{"formula": "Mg₄O₅V", "sg": "#166", "xc": "r2SCAN meta-GGA", "total magnetic moment per atom [μB per atom]": 0.0}
{"formula": "K₂NpO₆Th", "sg": "#225", "xc": "r2SCAN meta-GGA", "total magnetic moment per atom [μB per atom]": 0.0}
{"formula": "BaYFe4O7", "sg": "I-4", "xc": "r2SCAN meta-GGA", "total magnetic moment per atom [μB per atom]": 1.3}
{"formula": "GeSc₂Y", "sg": "#11", "xc": "r2SCAN meta-GGA", "remark": "the magnetic order is undecided", "total magnetic moment per atom [μB per atom]": 0.3}
{"formula": "perovskite KNiF3", "sg": "Pm-3m", "xc": "HSE06+D3", "remark": "in its own antiferromagnetic order", "total magnetic moment per atom [μB per atom]": 0.0}
{"formula": "C₁₂H₁₄CuN₄O₄", "sg": "#4", "xc": "r2SCAN+rVV10", "total magnetic moment per atom [μB per atom]": 0.0}
{"formula": "Cu₂EuSb₂Yb", "sg": "#164", "xc": "r2SCAN meta-GGA", "total magnetic moment per atom [μB per atom]": 1.2}
{"formula": "Cu₃Ga", "sg": "#194", "xc": "r2SCAN+rVV10", "total magnetic moment per atom [μB per atom]": 0.0}